Compound; Symmetry; Method; Remark; Result; experiment
InZr2Te4; P2/m; the RPA on formation and cohesion (on r2SCAN's orbitals); from fcc In and hcp Zr; ΔEf^RPA -0.83 eV atom⁻¹; -
CoAsS; Pmn2_1; the RPA on formation and cohesion (on r2SCAN's orbitals); from ferromagnetic hcp Co and grey As; ΔEf^RPA -0.50 eV atom⁻¹; -
Ba3(PO4)2; R-3m; the RPA on formation and cohesion (on r2SCAN's orbitals); -; "ΔEf^RPA -3.16 eV atom⁻¹; RPA atomization energy per atom 5.60 eV atom⁻¹"; formation enthalpy = -992 kcal/mol (298 K)
Cs2CaTe2; Ibam; the RPA on formation and cohesion (on r2SCAN's orbitals); -; ΔEf^RPA -1.47 eV atom⁻¹; -